Simulation summary

We ran r²SCAN+rVV10 on the YSb(100)/GeS(100) interface (remark: this method failed a lab check: work of separation) and found that its work of separation is 0.59 J/m².